Simulation summary

Crystal & Space group & Method & Remark & Result \\
\hline
AuCa$_{4}$ & No. 221 & r2SCAN & - & energy above the convex hull 62 meV per atom; cohesive energy of the solid 2.69 eV per atom; density of states at the Fermi level 0.61 per eV per atom; Sommerfeld constant without mass enhancement 7.15 mJ/(mol K²); calculated density 3.05 g/cc; DFT+SOC formation energy -0.349 eV per atom \\
CrMnCo4 & C2/m & r2SCAN & - & energy above the convex hull 159 meV per atom; cohesive energy of the solid 4.19 eV per atom; density of states at the Fermi level 0.59 per eV per atom; Sommerfeld constant without mass enhancement 8.28 mJ/(mol K²); calculated density 8.13 g/cc \\
Zn$_{2}$Sr$_{2}$O$_{2}$TeSe & No. 156 & r2SCAN & - & Cv (T = 50 K) 63.2 J/(mol K); Cv (T = 100 K) 120.8 J/(mol K); Cv (T = 200 K) 165.6 J/(mol K); Cv (T = 298 K) 181.6 J/(mol K); Cv (T = 600 K) 194.4 J/(mol K); Cv (T = 1000 K) 197.6 J/(mol K) \\
D022 Ga$_{3}$Nb & - & PBEsol+DMFT & - & γ$_{el}$ 1.820 mJ/(mol K²) \\
NiCo$_{2}$Zr & No. 63 & r2SCAN & - & energy above the convex hull 90 meV per atom; cohesive energy of the solid 5.15 eV per atom; density of states at the Fermi level 0.67 per eV per atom; Sommerfeld constant without mass enhancement 6.32 mJ/(mol K²); calculated density 8.36 g/cc \\
MoNi2Al & P4/mmm & PET-OMAD-S (machine-learned potential) & - & softest optical mode frequency at q = 0 (negative if unstable) 154.3 cm-1; average linear thermal expansion coefficient at 300 K 10.72 ppm/°C; Grüneisen coefficient at a temperature of 300 K 2.123; constant-pressure heat capacity (Cp) at 300 K 92.48 J/(mol K); entropy at 298.15 K 109.92 J/(mol K) \\
FeMn & No. 164 & r2SCAN & - & energy above the convex hull 181 meV per atom; cohesive energy of the solid 3.77 eV per atom; density of states at the Fermi level 0.86 per eV per atom; Sommerfeld constant without mass enhancement 4.04 mJ/(mol K²); calculated density 6.88 g/cc \\
InBa$_{2}$SbO$_{6}$ & No. 225 & r2SCAN & - & Cv (T = 50 K) 45 J/(mol K); Cv (T = 100 K) 108 J/(mol K); Cv (T = 200 K) 175 J/(mol K); Cv (T = 298 K) 206 J/(mol K); Cv (T = 600 K) 236 J/(mol K); Cv (T = 1000 K) 244 J/(mol K) \\
In$_{2}$AuPd$_{3}$Ca$_{2}$ & No. 156 & r2SCAN & - & energy above the convex hull 35 meV per atom; cohesive energy of the solid 3.80 eV per atom; density of states at the Fermi level 0.44 per eV per atom; Sommerfeld constant without mass enhancement 8.24 mJ/(mol K²); calculated density 8.19 g/cc; DFT+SOC formation energy -0.715 eV per atom \\
SnPb$_{2}$Se$_{3}$ & No. 164 & PBEsol & - & softest optical mode frequency at q = 0 (negative if unstable) 44.40 cm-1; average linear thermal expansion coefficient at 300 K 19.64 ppm/°C; linear thermal expansion coefficient perpendicular to the c axis at 300 K 20.64 ppm/°C; α$_{c}$ at 300 K 17.65 ppm/°C; Grüneisen coefficient at a temperature of 300 K 2.173; constant-pressure heat capacity (Cp) at 300 K 152.94 J/(mol K) \\
TiCr$_{2}$O$_{5}$ & No. 15 & a learned potential, harmonic, on a structure that the potential relaxed and DFT didn't & - & ω$_{upper}$/ω$_{lower}$ of the lowest phonon gap (MLIP, 1 if none) 1; vibrational zero-point energy calculated with a machine learning force field 77.4 meV per atom; vibrational entropy at 298 K from a machine-learning potential 114.4 J/(mol K) \\
Dy$_{2}$OS$_{2}$ & No. 62 & r2SCAN & - & vibrational contribution to the entropy at 50 K 14.5 J/(mol K); vibrational contribution to the entropy at 100 K 46.0 J/(mol K); vibrational contribution to the entropy at 200 K 102.0 J/(mol K); vibrational contribution to the entropy at 298 K 144.0 J/(mol K); vibrational contribution to the entropy at 600 K 225.5 J/(mol K); vibrational contribution to the entropy at 1000 K 288.0 J/(mol K) \\
Pd$_{2}$Co$_{13}$ & No. 2 & r²SCAN, harmonic & - & upper-to-lower edge frequency ratio of the lowest phonon band gap (r2SCAN, 1 if no gap) 1; r2SCAN ZPE 35.4 meV per atom; phonon entropy at 298 K calculated with r2SCAN 444 J/(mol K) \\
Al$_{4}$Au$_{3}$Co & No. 164 & PBEsol+DMFT & - & γ$_{el}$ 11.376 mJ/(mol K²) \\
amorphous W62Si38 & - & r2SCAN & a learned potential made the glass & density of states at the Fermi level 0.49 per eV per atom; unrenormalized Sommerfeld coefficient γ 1.3 ×10⁻⁴ k_B/K per atom \\
CuWTi & No. 129 & PBEsol+DMFT & - & γ$_{el}$ 4.236 mJ/(mol K²) \\